Formula & Space group & Functional & Formation energy [eV/atom] \\
\hline
monoclinic K2PbH2S3 & C2, no. 5 & r²SCAN & -0.82 \\